tetragonal ordered Hg0.2Cd0.8Se (No. 82) was studied in HSE, where its unit cell volume (20 atoms) equals 581.8 Å³.

Within r2SCAN+rVV10, trigonal HfMg2N2 (No. 164) is found to have a unit cell volume (Z = 1) of 66.65 Å³ and a volume per atom of 13.33 Å³.

LiAlO2 (Pna21) was studied in GGA-PBEsol, where its cell volume V equals 161.9 Å³ and its number of formula units Z equals 4.

Within GGA-PBEsol, tetragonal Co4EuP3 (No. 123) is found to have a unit cell volume of 105.7 Å³, a number of formula units Z of 1 and a volume per atom of 13.21 Å³.

triclinic C10H10Br6CuN2 (No. 2) was studied in r2SCAN+rVV10, where its volume of the unit cell (Z = 2) equals 859.6 Å³.

Within r2SCAN+U, Cs2VP4O13 (I4mm) is found to have a volume of the unit cell (40 atoms) of 701.6 Å³.

Within LDA, orthorhombic Sn2Cu2AuAg3 (No. 38) is found to have a volume of the unit cell of 262.9 Å³ and a number of formula units Z of 2.

Within WC, tetragonal ZnAuZr2 (No. 99) is found to have a volume of the unit cell of 75.06 Å³ and a number of atoms in the cell of 4.